Simulation summary

rhombohedral CH6F6N3Sb (R-3m, rhombohedral) | r2SCAN+D4 | cell volume (hexagonal axes): 1016 Å³ | number of formula units Z: 6